DFT-PBEsol gives Cu2In3 [P-3m1, no. 164] a cell volume V (5 atoms) of 94.71 Å³.